DFT results

## cubic K4HI3 in Pm-3m, cubic
PET-OMAD-S (machine-learned potential) results
remark: doubtful: the cell and its end members may not have kept one structure
energy of mixing from KI and KH in the Fm-3m structure: 60.74 meV/atom